DFT results

Within r2SCAN with HSE06 band edges, the point defect H_i in Ca2GeSiN4 (No. 82) (under the most favorable growth conditions for the defect) is found to have a formation energy with the Fermi level at midgap of 1.71 eV. Within r2SCAN with HSE06 band edges, the point defect Vac_Sr in SnSrS3 (No. 62) (under the most favorable growth conditions for the defect) (remark: further charges may be stable) is found to have a formation energy with the Fermi level at midgap of 1.50 eV. The point defect Fe_Ca in Ca5SrO6 (No. 12) (4h site at (0, 0.17, 0.5), under the most favorable growth conditions for the defect) was studied in r2SCAN with HSE06 band edges, where its formation energy with the Fermi level at midgap equals 1.25 eV. The point defect Cu_i in paratellurite (tellurium dioxide) (under the most favorable growth conditions for the defect) was studied in r2SCAN with HSE06 band edges, where its formation energy with the Fermi level at midgap equals 1.39 eV.